## AlFO₄Sr₃ in I4/mcm, at T = 300 K
r2SCAN results
force from third-order IFCs as % of that from second-order IFCs at classical thermal displacements: 15
4ph percentage of the scattering rate of heat-carrying modes: 22
percentage of lattice thermal conductivity from wave-like tunnelling: 26

## Ti-Co-Cu compound Ti₄CoCu₃ in I4mm, (001) plane strained biaxially by +0.8%
EAM (force field) results
V/N: 14.7 Å³/atom

## Pd2AgGa6 in C2/m
r2SCAN results
K_0: 81 GPa

## Cd₃UO₆ (cadmium uranium oxide) in R-3
HSE06 results
theoretical smallest direct gap: 3.64 eV
theoretical band gap with SOC: 3.41 eV
theoretical direct gap E_g,dir with spin-orbit coupling included: 3.41 eV